AsCsGa$_2$O$_9$RbTa in P2$_1$2$_1$2$_1$, No. 19 by DFT-r2SCAN → electronic part of the relative permittivity at the r²SCAN level 2.87
LiCdBS3 in Cc by DFT-r2SCAN → electronic part of the relative permittivity at the r²SCAN level 5.16
B-Nb2O5 in C2/c by DFT-r2SCAN → electronic part of the relative permittivity at the r²SCAN level 5.64
Bi$_2$O$_3$ in P$\bar{3}$m1, No. 164 by DFT-r2SCAN → electronic part of the relative permittivity at the r²SCAN level 7.66
CuGaSeS in Pmm2 by DFT-r2SCAN → electronic part of the relative permittivity at the r²SCAN level 8.53
AgGaTeS in Cc by DFT-r2SCAN → electronic part of the relative permittivity at the r²SCAN level 8.08
AsBa$_3$Sb in Pnma, No. 62 by DFT-r2SCAN → electronic part of the relative permittivity at the r²SCAN level 7.49
Cs2GeICl3 in Pnma by DFT-r2SCAN → electronic part of the relative permittivity at the r²SCAN level 3.37
clinopyroxene CaMgO$_6$Si$_2$ by DFT-r2SCAN → electronic part of the relative permittivity at the r²SCAN level 2.86
SbAsSeS2 in P21/c by DFT-r2SCAN → electronic part of the relative permittivity at the r²SCAN level 7.88
CuO$_3$Ta in R$\bar{3}$c, No. 167 by DFT-r2SCAN → electronic part of the relative permittivity at the r²SCAN level 8.17
Ga$_4$La$_2$O$_9$ in Pbam, No. 55 by DFT-r2SCAN → electronic part of the relative permittivity at the r²SCAN level 3.89